Calculated properties

According to DFT (r2SCAN), PaFe2B6 (Immm) has an absorptive part of the interband relative permittivity at 3 eV of 11 and an absorptive part of the interband relative permittivity at 5 eV of 9.9.
According to DFT (r2SCAN), the V_Zr (q = 0) defect in PtZr (Cmcm) (μ_Zr at the Zr-rich limit) has an unrelaxed defect formation energy of 4.16 eV and a total moment difference (final − initial) of 0.0 μ_B.
At the PET-OMat-S (machine-learned potential) level, La5As4P (I4/mmm) shows a K0 of 64 GPa.
At the DFT (r2SCAN) level, Pd2Mg3Ca (P6/mmm) shows a Vzz(Ca) of 2.84 ×10²¹ V/m², an EFG asymmetry (Ca) of 0.00, an absolute value of the nuclear quadrupole coupling constant of calcium of 2.80 MHz, a highest NQR transition frequency for Ca of 0.601 MHz, a Vzz(Mg) of 2.24 ×10²¹ V/m² and an EFG asymmetry (Mg) of 0.02.
According to r2SCAN with HSE06 band edges, the Gd_Zn defect in chalcopyrite SnZnP2 (I-42d) (in the growth limit that most favours this defect) has an E_f(q = 0, EF = E_VBM) of 2.83 eV and an E_f(q = -1, EF = E_VBM) of 4.55 eV.
According to DFT (r2SCAN), Ga4Pt5La2 (Fmmm) has a Drude plasma frequency of 3.51 eV, a Fermi velocity vF (rms) of 4.59 ×10⁵ m/s, a figure of merit ρ0λ of 19.5 ×10⁻¹⁶ Ω m², a minimum plasma energy ħω_p of 2.50 eV, a maximum plasma frequency of 4.84 eV and a ρ × λ (best axis) of 11.0 ×10⁻¹⁶ Ω m².
According to r2SCAN with HSE06 band edges, the Fe_Zn defect in Zn2Ge2AsP3 (C2) has a number of unpaired spins in charge state +1 of 5, a number of unpaired spins in charge state 0 of 4 and a number of unpaired spins in charge state -1 of 3.
According to DFT (r2SCAN), the amorphous-SiO2/mostly crystalline HfO2 interface with an oxide layer of Ho and Lu in a 50:50 ratio (remark: a learned potential made the glass) has a shift in threshold voltage of -0.219 V, a thickness added by the inserted layer of 2.467 angstrom and an energy per cation relative to the crystalline oxide of 0.065 eV.
According to r2SCAN+U, Ag2VF6 (P42/mnm) has a density-of-states mass of conduction electrons of 18 m0, an effective density of states for electrons at room temperature of 2e+21 per cm³, an E(next same-spin CB) − E(lowest CB) of 0.02 eV, a mh* of 11 m0, a valence band DOS mass of 14 m0 and an effective valence band density of states (300 K) of 1.3e+21 per cm³.
According to r2SCAN+rVV10, MnLaBa2Te5 (Cmc2_1) has a ratio of bulk modulus to shear modulus of 1.99, a longitudinal wave speed cL of 3.11 km s⁻¹, a sound velocity vT (shear mode) of 1.70 km s⁻¹, an average sound velocity of 1.90 km s⁻¹, a Debye characteristic temperature of 171 K and a minimal lattice thermal conductivity (k_min) of 0.33 W/m-K.
At the PBE0 level, the V_Be–V_O complex in wurtzite BeO (P6_3mc) shows a (+2/+1) defect level above the top of the valence band of 1.04 eV, a (+1/0) defect level above the top of the valence band of 1.71 eV, a (0/−1) defect level above the top of the valence band of 5.90 eV and a (−1/−2) defect level above the top of the valence band of 6.25 eV.
At the HSE06+BSE level, LaCsTeSe (R3m) (remark: doubtful) shows a lowest direct exciton binding energy of 0.455 eV and a first bright exciton energy EX of 2.397 eV.